{"compound": "Y3ZrP4", "space_group": "Cmmm", "method": "r2SCAN", "width of hyperbolic range [eV]": 0.00, "mean interband ε2 from 800 to 2500 nm": 3.3}
{"compound": "SnIBr2", "space_group": "C2/m", "system": "-1% biaxial strain in the (001) plane", "method": "evGW0@r²SCAN", "theoretical smallest direct gap [eV]": 4.577}
{"compound": "Li2Mg2(SO4)3", "space_group": "Pbcn", "system": "interstitial O", "method": "r²SCAN with HSE06 band edges", "unpaired electrons (charge +1)": 1, "unpaired electrons (charge 0)": 0.00, "unpaired electrons (charge -1)": 1, "unpaired electrons (charge -2)": 0.00}
{"compound": "HfPdSi2", "space_group": "Pmc21", "method": "EV93", "density of states within about 0.2 eV of the Fermi level [states/eV per atom]": 0.487}
{"compound": "ordered Ta5Te2.5Se6.5", "space_group": "Cm", "method": "r²SCAN+rVV10", "shear modulus [GPa]": 47, "Young's modulus [GPa]": 115}
{"compound": "Zr4Co4Ge7", "space_group": "I4/mmm", "method": "r2SCAN", "formation energy [eV per atom]": -0.56}
{"compound": "RbK2MoO4", "space_group": "Fmm2", "method": "HSE06", "sizes of the largest moments within atomic spheres (Mo) [μB]": 0.39}
{"compound": "ordered K0.25Li0.75NiF3", "space_group": "Im-3", "method": "r²SCAN+U", "nearest neighbours (Li–F) [Å]": 1.96, "nearest neighbours (Ni–F) [Å]": 2.01, "nearest neighbours (K–F) [Å]": 2.72}